{"formula": "stannite ZnCu2SiTe4", "sg": "I-42m", "case": "negative charge carriers (e⁻)", "xc": "r2SCAN+SOC", "remark": "The undoped crystal's own electrons and holes change the coefficient by 10 μV/K or more up to 10¹⁸ per cm³ at 600 K and up to 10¹⁹ at 900 K, and the second set's often at heavier doping and lower temperature too. Those values hang on the gap, and on giving electrons and holes the same relaxation time. r2SCAN usually makes a gap too narrow. HSE06 gives these bands a gap of 0.84 eV", "Seebeck coefficient at 900 K and a carrier concentration of 1e+18 cm⁻³ [uV/K]": -111, "Seebeck coefficient at 900 K and a carrier concentration of 1e+19 cm⁻³ [uV/K]": -246, "Seebeck coefficient at 900 K and a carrier concentration of 1e+20 cm⁻³ [uV/K]": -169, "Seebeck coefficient at 900 K and a carrier concentration of 1e+21 cm⁻³ [uV/K]": -78}
{"formula": "LiAlCl4", "sg": "P21/c", "case": "electrons", "xc": "HSE06+SOC", "Seebeck coefficient at 900 K and a carrier concentration of 1e+18 cm⁻³ [uV/K]": -541, "Seebeck coefficient at 900 K and a carrier concentration of 1e+19 cm⁻³ [uV/K]": -344, "Seebeck coefficient at 900 K and a carrier concentration of 1e+20 cm⁻³ [uV/K]": -161}
{"formula": "SnMg2SiAs4", "sg": "I-4", "case": "hole carriers", "xc": "r2SCAN+SOC", "Seebeck coefficient at 900 K and a carrier concentration of 1e+18 cm⁻³ [uV/K]": 714, "Seebeck coefficient at 900 K and a carrier concentration of 1e+19 cm⁻³ [uV/K]": 517, "Seebeck coefficient at 900 K and a carrier concentration of 1e+20 cm⁻³ [uV/K]": 323, "Seebeck coefficient at 900 K and a carrier concentration of 1e+21 cm⁻³ [uV/K]": 152}
{"formula": "InBi3Te6", "sg": "R3m", "case": "negative charge carriers (e⁻)", "xc": "r2SCAN+SOC", "remark": "The undoped crystal's own electrons and holes change the coefficient by 10 μV/K or more up to 10¹⁹ per cm³ at 300 K, up to 10¹⁹ at 600 K and up to 10²⁰ at 900 K, and the second set's often at heavier doping and lower temperature too. Those values hang on the gap, and on giving electrons and holes the same relaxation time. r2SCAN usually makes a gap too narrow. HSE06 gives these bands a gap of 0.03 eV", "Seebeck coefficient at 900 K and a carrier concentration of 1e+19 cm⁻³ [uV/K]": -99, "Seebeck coefficient at 900 K and a carrier concentration of 1e+20 cm⁻³ [uV/K]": -146}
{"formula": "LiCsSO4", "sg": "Pnma", "case": "negative charge carriers (e⁻)", "xc": "HSE06+SOC", "Seebeck coefficient at 900 K and a carrier concentration of 1e+18 cm⁻³ [uV/K]": -550, "Seebeck coefficient at 900 K and a carrier concentration of 1e+19 cm⁻³ [uV/K]": -353, "Seebeck coefficient at 900 K and a carrier concentration of 1e+20 cm⁻³ [uV/K]": -170}
{"formula": "Al2InBiS6", "sg": "C2/c", "case": "hole carriers", "xc": "r2SCAN+SOC", "Seebeck coefficient at 900 K and a carrier concentration of 1e+18 cm⁻³ [uV/K]": 674, "Seebeck coefficient at 900 K and a carrier concentration of 1e+19 cm⁻³ [uV/K]": 476, "Seebeck coefficient at 900 K and a carrier concentration of 1e+20 cm⁻³ [uV/K]": 282, "Seebeck coefficient at 900 K and a carrier concentration of 1e+21 cm⁻³ [uV/K]": 112}
{"formula": "CdAg4Ge2S7", "sg": "Cc", "case": "hole carriers", "xc": "r2SCAN+SOC", "remark": "The undoped crystal's own electrons and holes change the coefficient by 10 μV/K or more up to 10¹⁸ per cm³ at 900 K, and the second set's often at heavier doping and lower temperature too. Those values hang on the gap, and on giving electrons and holes the same relaxation time. r2SCAN usually makes a gap too narrow. HSE06 gives these bands a gap of 1.85 eV", "Seebeck coefficient at 900 K and a carrier concentration of 1e+18 cm⁻³ [uV/K]": 583, "Seebeck coefficient at 900 K and a carrier concentration of 1e+19 cm⁻³ [uV/K]": 525, "Seebeck coefficient at 900 K and a carrier concentration of 1e+20 cm⁻³ [uV/K]": 329, "Seebeck coefficient at 900 K and a carrier concentration of 1e+21 cm⁻³ [uV/K]": 138}
{"formula": "YbIn2Se4", "sg": "Cccm", "case": "holes", "xc": "r2SCAN+SOC", "remark": "The undoped crystal's own electrons and holes change the coefficient by 10 μV/K or more up to 10²¹ per cm³ at 300 K, up to 10²¹ at 600 K and up to 10²¹ at 900 K, and the second set's often at heavier doping and lower temperature too. Those values, of which some even have their sign reversed, hang on the overlap, and on giving electrons and holes the same relaxation time. r2SCAN can close a real gap. HSE06 gives these bands a gap of 0.88 eV; The holes are so heavy that they may hop rather than move in bands, which the calculation assumes", "Seebeck coefficient at 900 K and a carrier concentration of 1e+18 cm⁻³ [uV/K]": -75, "Seebeck coefficient at 900 K and a carrier concentration of 1e+19 cm⁻³ [uV/K]": -75, "Seebeck coefficient at 900 K and a carrier concentration of 1e+20 cm⁻³ [uV/K]": -76, "Seebeck coefficient at 900 K and a carrier concentration of 1e+21 cm⁻³ [uV/K]": -85}
{"formula": "MgTiTeO6", "sg": "P-31c", "case": "electrons", "xc": "r2SCAN+SOC", "Seebeck coefficient at 900 K and a carrier concentration of 1e+18 cm⁻³ [uV/K]": -717, "Seebeck coefficient at 900 K and a carrier concentration of 1e+19 cm⁻³ [uV/K]": -519, "Seebeck coefficient at 900 K and a carrier concentration of 1e+20 cm⁻³ [uV/K]": -324, "Seebeck coefficient at 900 K and a carrier concentration of 1e+21 cm⁻³ [uV/K]": -151}
{"formula": "Sn2BaS3", "sg": "P2_1/m", "case": "hole carriers", "xc": "HSE06+SOC", "Seebeck coefficient at 900 K and a carrier concentration of 1e+18 cm⁻³ [uV/K]": 597, "Seebeck coefficient at 900 K and a carrier concentration of 1e+19 cm⁻³ [uV/K]": 399, "Seebeck coefficient at 900 K and a carrier concentration of 1e+20 cm⁻³ [uV/K]": 207, "Seebeck coefficient at 900 K and a carrier concentration of 1e+21 cm⁻³ [uV/K]": 50}
{"formula": "Zn7Mo", "sg": "Fm-3m", "case": "negative charge carriers (e⁻)", "xc": "r2SCAN+SOC", "remark": "The undoped crystal's own electrons and holes change the coefficient by 10 μV/K or more up to 10²¹ per cm³ at 300 K, up to 10²¹ at 600 K and up to 10²¹ at 900 K, and the second set's often at heavier doping and lower temperature too. Those values, of which some even have their sign reversed, hang on the overlap, and on giving electrons and holes the same relaxation time. HSE06 gives these bands no gap", "Seebeck coefficient at 900 K and a carrier concentration of 1e+18 cm⁻³ [uV/K]": 4, "Seebeck coefficient at 900 K and a carrier concentration of 1e+19 cm⁻³ [uV/K]": 4, "Seebeck coefficient at 900 K and a carrier concentration of 1e+20 cm⁻³ [uV/K]": 4, "Seebeck coefficient at 900 K and a carrier concentration of 1e+21 cm⁻³ [uV/K]": 4}
{"formula": "KLuS2", "sg": "R-3m", "case": "electrons", "xc": "r2SCAN+SOC", "Seebeck coefficient at 900 K and a carrier concentration of 1e+18 cm⁻³ [uV/K]": -680, "Seebeck coefficient at 900 K and a carrier concentration of 1e+19 cm⁻³ [uV/K]": -482, "Seebeck coefficient at 900 K and a carrier concentration of 1e+20 cm⁻³ [uV/K]": -288, "Seebeck coefficient at 900 K and a carrier concentration of 1e+21 cm⁻³ [uV/K]": -118}
{"formula": "GeOF2", "sg": "Pnna", "case": "electrons", "xc": "HSE06+SOC", "Seebeck coefficient at 900 K and a carrier concentration of 1e+18 cm⁻³ [uV/K]": -574, "Seebeck coefficient at 900 K and a carrier concentration of 1e+19 cm⁻³ [uV/K]": -377, "Seebeck coefficient at 900 K and a carrier concentration of 1e+20 cm⁻³ [uV/K]": -189}
{"formula": "AgNO2", "sg": "Imm2", "case": "negative charge carriers (e⁻)", "xc": "HSE06+SOC", "Seebeck coefficient at 900 K and a carrier concentration of 1e+18 cm⁻³ [uV/K]": -777, "Seebeck coefficient at 900 K and a carrier concentration of 1e+19 cm⁻³ [uV/K]": -579, "Seebeck coefficient at 900 K and a carrier concentration of 1e+20 cm⁻³ [uV/K]": -381, "Seebeck coefficient at 900 K and a carrier concentration of 1e+21 cm⁻³ [uV/K]": -187}
{"formula": "Cs2Se3", "sg": "Cmc2_1", "case": "hole carriers", "xc": "r2SCAN+SOC", "remark": "The undoped crystal's own electrons and holes change the coefficient by 10 μV/K or more up to 10¹⁹ per cm³ at 900 K, and the second set's often at heavier doping and lower temperature too. Those values, of which some even have their sign reversed, hang on the gap, and on giving electrons and holes the same relaxation time. r2SCAN usually makes a gap too narrow. HSE06 gives these bands a gap of 1.63 eV", "Seebeck coefficient at 900 K and a carrier concentration of 1e+18 cm⁻³ [uV/K]": -400, "Seebeck coefficient at 900 K and a carrier concentration of 1e+19 cm⁻³ [uV/K]": 494, "Seebeck coefficient at 900 K and a carrier concentration of 1e+20 cm⁻³ [uV/K]": 374, "Seebeck coefficient at 900 K and a carrier concentration of 1e+21 cm⁻³ [uV/K]": 175}
{"formula": "Cr2SrBaO8", "sg": "R-3", "case": "hole carriers", "xc": "r2SCAN+SOC", "remark": "The holes are so heavy that they may hop rather than move in bands, which the calculation assumes", "Seebeck coefficient at 900 K and a carrier concentration of 1e+18 cm⁻³ [uV/K]": 888, "Seebeck coefficient at 900 K and a carrier concentration of 1e+19 cm⁻³ [uV/K]": 689, "Seebeck coefficient at 900 K and a carrier concentration of 1e+20 cm⁻³ [uV/K]": 491, "Seebeck coefficient at 900 K and a carrier concentration of 1e+21 cm⁻³ [uV/K]": 293}
{"formula": "HgAs2", "sg": "P-3m1", "case": "electrons", "xc": "HSE06+SOC", "Seebeck coefficient at 900 K and a carrier concentration of 1e+18 cm⁻³ [uV/K]": -86, "Seebeck coefficient at 900 K and a carrier concentration of 1e+19 cm⁻³ [uV/K]": -161, "Seebeck coefficient at 900 K and a carrier concentration of 1e+20 cm⁻³ [uV/K]": -207, "Seebeck coefficient at 900 K and a carrier concentration of 1e+21 cm⁻³ [uV/K]": -88}
{"formula": "Bi2Se3", "sg": "P2_1/m", "case": "negative charge carriers (e⁻)", "xc": "HSE06+SOC", "Seebeck coefficient at 900 K and a carrier concentration of 1e+18 cm⁻³ [uV/K]": -252, "Seebeck coefficient at 900 K and a carrier concentration of 1e+19 cm⁻³ [uV/K]": -338, "Seebeck coefficient at 900 K and a carrier concentration of 1e+20 cm⁻³ [uV/K]": -188, "Seebeck coefficient at 900 K and a carrier concentration of 1e+21 cm⁻³ [uV/K]": -51}
{"formula": "InMg2CuSe4", "sg": "Cm", "case": "hole carriers", "xc": "r2SCAN+SOC", "remark": "The undoped crystal's own electrons and holes change the coefficient by 10 μV/K or more up to 10¹⁸ per cm³ at 300 K, up to 10¹⁹ at 600 K and up to 10²⁰ at 900 K, and the second set's often at heavier doping and lower temperature too. Those values, of which some even have their sign reversed, hang on the gap, and on giving electrons and holes the same relaxation time. r2SCAN usually makes a gap too narrow. HSE06 gives these bands a gap of 1.02 eV", "Seebeck coefficient at 900 K and a carrier concentration of 1e+18 cm⁻³ [uV/K]": -116, "Seebeck coefficient at 900 K and a carrier concentration of 1e+19 cm⁻³ [uV/K]": -57, "Seebeck coefficient at 900 K and a carrier concentration of 1e+20 cm⁻³ [uV/K]": 261, "Seebeck coefficient at 900 K and a carrier concentration of 1e+21 cm⁻³ [uV/K]": 138}
{"formula": "InHf2C MAX phase", "case": "hole carriers", "xc": "r2SCAN+SOC", "remark": "The undoped crystal's own electrons and holes change the coefficient by 10 μV/K or more up to 10²¹ per cm³ at 300 K, up to 10²¹ at 600 K and up to 10²¹ at 900 K, and the second set's often at heavier doping and lower temperature too. Those values hang on the overlap, and on giving electrons and holes the same relaxation time. r2SCAN can close a real gap", "Seebeck coefficient at 900 K and a carrier concentration of 1e+18 cm⁻³ [uV/K]": 7, "Seebeck coefficient at 900 K and a carrier concentration of 1e+19 cm⁻³ [uV/K]": 7, "Seebeck coefficient at 900 K and a carrier concentration of 1e+21 cm⁻³ [uV/K]": 9}
{"formula": "Ca2SiB2O7", "sg": "P-421m", "case": "electrons", "xc": "r2SCAN+SOC", "Seebeck coefficient at 900 K and a carrier concentration of 1e+18 cm⁻³ [uV/K]": -578, "Seebeck coefficient at 900 K and a carrier concentration of 1e+19 cm⁻³ [uV/K]": -381, "Seebeck coefficient at 900 K and a carrier concentration of 1e+20 cm⁻³ [uV/K]": -195, "Seebeck coefficient at 900 K and a carrier concentration of 1e+21 cm⁻³ [uV/K]": -75}
{"formula": "TiS3", "sg": "Cmcm", "case": "negative charge carriers (e⁻)", "xc": "HSE06+SOC", "Seebeck coefficient at 900 K and a carrier concentration of 1e+18 cm⁻³ [uV/K]": -575, "Seebeck coefficient at 900 K and a carrier concentration of 1e+19 cm⁻³ [uV/K]": -456, "Seebeck coefficient at 900 K and a carrier concentration of 1e+20 cm⁻³ [uV/K]": -263, "Seebeck coefficient at 900 K and a carrier concentration of 1e+21 cm⁻³ [uV/K]": -108}
{"formula": "Ca4LuO10B3", "sg": "Cm", "case": "negative charge carriers (e⁻)", "xc": "r2SCAN+SOC", "Seebeck coefficient at 900 K and a carrier concentration of 1e+18 cm⁻³ [uV/K]": -587, "Seebeck coefficient at 900 K and a carrier concentration of 1e+19 cm⁻³ [uV/K]": -390, "Seebeck coefficient at 900 K and a carrier concentration of 1e+20 cm⁻³ [uV/K]": -203, "Seebeck coefficient at 900 K and a carrier concentration of 1e+21 cm⁻³ [uV/K]": -65}
{"formula": "VAgRb2S4", "sg": "Fddd", "case": "hole carriers", "xc": "r2SCAN+SOC", "Seebeck coefficient at 900 K and a carrier concentration of 1e+18 cm⁻³ [uV/K]": 769, "Seebeck coefficient at 900 K and a carrier concentration of 1e+19 cm⁻³ [uV/K]": 572, "Seebeck coefficient at 900 K and a carrier concentration of 1e+20 cm⁻³ [uV/K]": 375, "Seebeck coefficient at 900 K and a carrier concentration of 1e+21 cm⁻³ [uV/K]": 184}
{"formula": "wurtzite-stannite SnZnCu2S4", "case": "negative charge carriers (e⁻)", "xc": "r2SCAN+SOC", "remark": "The undoped crystal's own electrons and holes change the coefficient by 10 μV/K or more up to 10¹⁸ per cm³ at 600 K and up to 10¹⁹ at 900 K, and the second set's often at heavier doping and lower temperature too. Those values hang on the gap, and on giving electrons and holes the same relaxation time. r2SCAN usually makes a gap too narrow. HSE06 gives these bands a gap of 1.22 eV", "Seebeck coefficient at 900 K and a carrier concentration of 1e+18 cm⁻³ [uV/K]": -186, "Seebeck coefficient at 900 K and a carrier concentration of 1e+19 cm⁻³ [uV/K]": -203, "Seebeck coefficient at 900 K and a carrier concentration of 1e+20 cm⁻³ [uV/K]": -113}
{"formula": "RhCuS2", "sg": "R-3m", "case": "hole carriers", "xc": "r2SCAN+SOC", "remark": "The undoped crystal's own electrons and holes change the coefficient by 10 μV/K or more up to 10¹⁸ per cm³ at 600 K and up to 10¹⁹ at 900 K, and the second set's often at heavier doping and lower temperature too. Those values, of which some even have their sign reversed, hang on the gap, and on giving electrons and holes the same relaxation time. r2SCAN usually makes a gap too narrow. HSE06 gives these bands a gap of 1.65 eV", "Seebeck coefficient at 900 K and a carrier concentration of 1e+18 cm⁻³ [uV/K]": -189, "Seebeck coefficient at 900 K and a carrier concentration of 1e+19 cm⁻³ [uV/K]": 472, "Seebeck coefficient at 900 K and a carrier concentration of 1e+20 cm⁻³ [uV/K]": 412, "Seebeck coefficient at 900 K and a carrier concentration of 1e+21 cm⁻³ [uV/K]": 217}
{"formula": "alpha-SrCN2", "case": "hole carriers", "xc": "r2SCAN+SOC", "Seebeck coefficient at 900 K and a carrier concentration of 1e+18 cm⁻³ [uV/K]": 812, "Seebeck coefficient at 900 K and a carrier concentration of 1e+19 cm⁻³ [uV/K]": 613, "Seebeck coefficient at 900 K and a carrier concentration of 1e+20 cm⁻³ [uV/K]": 416, "Seebeck coefficient at 900 K and a carrier concentration of 1e+21 cm⁻³ [uV/K]": 231}
{"formula": "WMoSe4", "sg": "Cmm2", "case": "electrons", "xc": "r2SCAN+SOC", "remark": "The undoped crystal's own electrons and holes change the coefficient by 10 μV/K or more up to 10¹⁸ per cm³ at 900 K, and the second set's often at heavier doping and lower temperature too. Those values hang on the gap, and on giving electrons and holes the same relaxation time. r2SCAN usually makes a gap too narrow. HSE06 gives these bands a gap of 1.43 eV", "Seebeck coefficient at 900 K and a carrier concentration of 1e+18 cm⁻³ [uV/K]": -663, "Seebeck coefficient at 900 K and a carrier concentration of 1e+19 cm⁻³ [uV/K]": -544, "Seebeck coefficient at 900 K and a carrier concentration of 1e+20 cm⁻³ [uV/K]": -350, "Seebeck coefficient at 900 K and a carrier concentration of 1e+21 cm⁻³ [uV/K]": -174}
{"formula": "LiGaSi", "sg": "F-43m", "case": "holes", "xc": "r2SCAN+SOC", "remark": "The undoped crystal's own electrons and holes change the coefficient by 10 μV/K or more up to 10¹⁹ per cm³ at 600 K and up to 10²⁰ at 900 K, and the second set's often at heavier doping and lower temperature too. Those values hang on the gap, and on giving electrons and holes the same relaxation time. r2SCAN usually makes a gap too narrow. HSE06 gives these bands a gap of 0.54 eV", "Seebeck coefficient at 900 K and a carrier concentration of 1e+18 cm⁻³ [uV/K]": 90, "Seebeck coefficient at 900 K and a carrier concentration of 1e+19 cm⁻³ [uV/K]": 159, "Seebeck coefficient at 900 K and a carrier concentration of 1e+20 cm⁻³ [uV/K]": 208, "Seebeck coefficient at 900 K and a carrier concentration of 1e+21 cm⁻³ [uV/K]": 71}
{"formula": "ScGe2TaO8", "sg": "I-4m2", "case": "hole carriers", "xc": "r2SCAN+SOC", "Seebeck coefficient at 900 K and a carrier concentration of 1e+18 cm⁻³ [uV/K]": 865, "Seebeck coefficient at 900 K and a carrier concentration of 1e+19 cm⁻³ [uV/K]": 667, "Seebeck coefficient at 900 K and a carrier concentration of 1e+20 cm⁻³ [uV/K]": 469, "Seebeck coefficient at 900 K and a carrier concentration of 1e+21 cm⁻³ [uV/K]": 275}
{"formula": "GaScF6", "sg": "Fm-3m", "case": "hole carriers", "xc": "r2SCAN+SOC", "Seebeck coefficient at 900 K and a carrier concentration of 1e+18 cm⁻³ [uV/K]": 897, "Seebeck coefficient at 900 K and a carrier concentration of 1e+19 cm⁻³ [uV/K]": 699, "Seebeck coefficient at 900 K and a carrier concentration of 1e+20 cm⁻³ [uV/K]": 501, "Seebeck coefficient at 900 K and a carrier concentration of 1e+21 cm⁻³ [uV/K]": 302}
{"formula": "Bi2Ba3O6", "sg": "P-1", "case": "negative charge carriers (e⁻)", "xc": "r2SCAN+SOC", "Seebeck coefficient at 900 K and a carrier concentration of 1e+18 cm⁻³ [uV/K]": -749, "Seebeck coefficient at 900 K and a carrier concentration of 1e+19 cm⁻³ [uV/K]": -550, "Seebeck coefficient at 900 K and a carrier concentration of 1e+20 cm⁻³ [uV/K]": -352, "Seebeck coefficient at 900 K and a carrier concentration of 1e+21 cm⁻³ [uV/K]": -158}